First-principles data

SevenNet-l3i5 (machine-learned potential) predicts that Cd2Zn2S3Te [R3m] has a lowest q = 0 optical phonon frequency ν_opt (minus sign if imaginary) of 25.97 cm-1.

HSE06 with spin–orbit coupling predicts that free holes in InSb3S6 [P21/m, no. 11] has a maximum power factor divided by relaxation time at 300 K of 12 ×10¹⁰ W/(m K² s), a maximum power factor divided by relaxation time at 600 K of 21 ×10¹⁰ W/(m K² s) and a maximum power factor divided by relaxation time at 900 K of 28 ×10¹⁰ W/(m K² s).

HSE06 predicts that the holmium cobalt oxide HoCo3O6 [C2/m, no. 12] (remark: 4f levels left out) has a calculated band-gap energy of 4.14 eV.

r2SCAN+rVV10 predicts that the silver gold gallium selenide AgAuGa2Se4 [I-4, no. 82] (remark: has imaginary modes; without LO-TO splitting) has a top zone-centre optical mode of 244 cm-1.

r2SCAN gives the copper mercury indium sulfide Cu2HgIn2S5 [Cm, no. 8] a formation energy of -0.55 eV atom⁻¹.

r2SCAN with spin–orbit coupling predicts that indium monotelluride-I (remark: The undoped crystal's own electrons and holes change the coefficient by 10 μV/K or more up to 10¹⁹ per cm³ at 300 K, up to 10²⁰ at 600 K and up to 10²⁰ at 900 K, and the second set's often at heavier doping and lower temperature too. Those values, of which some even have their sign reversed, hang on the overlap, and on giving electrons and holes the same relaxation time. r2SCAN can close a real gap. HSE06 gives these bands a gap of 0.15 eV) has a Seebeck coefficient Sa of the undoped material at 300 K of -9 μV K⁻¹, a Seebeck coefficient Sa of the undoped material at 600 K of -19 μV K⁻¹, a Seebeck coefficient Sa of the undoped material at 900 K of -23 μV K⁻¹, an intrinsic c-axis thermopower at 300 K of -163 μV K⁻¹, an intrinsic c-axis thermopower at 600 K of -189 μV K⁻¹ and an intrinsic c-axis thermopower at 900 K of -199 μV K⁻¹.

r2SCAN gives BaPd3O4 [Pm-3n] a Drude plasma energy ħΩ_p of 0.95 eV, a root mean square (RMS) electron velocity on the Fermi surface of 1.71 ×10⁵ m/s and a figure of merit ρ0λ of 108 ×10⁻¹⁶ Ω m².

r2SCAN+U predicts that the gadolinium molybdenum oxide GdMoO4 [I41/amd, no. 141] has a density of 5.95 g/cc.